DFT results

I4/mmm La2BiO2(103) on F-43m GaAs(110); r2SCAN+rVV10 with HSE06 band edges (remark: this method failed a lab check: a barrier's change between two metals on one substrate); Schottky barrier height for electrons 0.786 eV; Schottky barrier height for holes 0.520 eV
P-6m2 NbN(10-10) on Cmcm CaPtO3(011), fit 2; r2SCAN+rVV10 with HSE06 band edges (remark: this method failed a lab check: a barrier's change between two metals on one substrate); Schottky barrier height for electrons 1.59 eV; Schottky barrier height for holes 1.52 eV
Cu(111)/Bi₂O₃(1̄01) interface; r2SCAN+rVV10 with HSE06 band edges; Schottky barrier height for electrons 1.55 eV
CoSi/CdZnTe₂(110) metal-semiconductor junction; r2SCAN with HSE06 band edges (remark: this method failed a lab check: a barrier's change between two contacts on one III–V crystal; this method failed a lab check: a barrier's change between two nitrides or other such compounds on Si or Ge); Schottky barrier height for electrons 0.469 eV; Schottky barrier height for holes 1.01 eV